First-principles data

## monoclinic CoSn2O2F3 (Pc)
r²SCAN+U+rVV10 results
unit cell volume (Z = 4): 462.7 Å³

## triclinic TcCl4F (P-1)
r²SCAN+rVV10 results
unit cell volume (Z = 4): 562.8 Å³

## wurtzite ZnSe (P6_3mc)
PBE+D3(BJ) results
volume of the unit cell: 93.16 Å³
number of atoms in the cell: 4

## triclinic C13H9BrN2 (P-1)
r²SCAN+rVV10 results
volume of the unit cell: 541.0 Å³
number of atoms in the cell: 50